DFT (PBEsol) run on Ti3Co2Al in P4/mmm, (110) surface, 8.0 Å film finished: D(E) averaged from about 0.2 eV below to about 0.2 eV above EF = 0.885 states/eV per atom, largest local spin magnetic moment μ_spin = 0.000 Bohr magnetons
HISS run on ScAgGa in #71, (100) face, film thickness 4.5 Å finished: D(E) averaged from about 0.2 eV below to about 0.2 eV above EF = 0.548 states/eV per atom
DFT (PBEsol) run on Hf3TiC2N2 in #65 finished: D(E) averaged from about 0.2 eV below to about 0.2 eV above EF = 0.279 states/eV per atom, Hill shear modulus = 199.3 GPa, Young's modulus E in the Hill approximation = 477.4 GPa, Poisson's ratio νH in the Hill approximation = 0.198, aggregate compressional wave velocity VP = 6.744 km/s, isotropic aggregate VS = 4.139 km/s
MS-PBEl run on MoRu in #51 finished: D(E) averaged from about 0.2 eV below to about 0.2 eV above EF = 1.212 states/eV per atom
DFT (r2SCAN) run on V5S4 in I4/m, +1% uniaxial strain along [001], other dimensions held finished: D(E) averaged from about 0.2 eV below to about 0.2 eV above EF = 0.623 states/eV per atom, E_strained − E_unstrained = 1.123 meV atom⁻¹, σ (uniaxial, tension positive) = 2.523 GPa
hybrid DFT (HSE06) run on MgPdAu6 in #69, (110) face, film thickness 4.7 Å finished: D(E) averaged from about 0.2 eV below to about 0.2 eV above EF = 0.220 states/eV per atom
DFT (PBEsol) run on WHfSi2 in #44 finished: D(E) averaged from about 0.2 eV below to about 0.2 eV above EF = 0.351 states/eV per atom, Fermi-surface average of vF = 5.385 10⁵ m/s, Hill shear modulus = 47.07 GPa, Young's modulus E in the Hill approximation = 129.6 GPa, Drude plasma energy ħω_p averaged over directions = 4.473 eV, ρ × λ (directional average) = 15.51 10⁻¹⁶ Ω m²
r2SCAN+rVV10 run on CoNi2Cu5 in #160, (11-20) face, film thickness 3.7 Å (remark: doubtful) finished: D(E) averaged from about 0.2 eV below to about 0.2 eV above EF = 0.490 states/eV per atom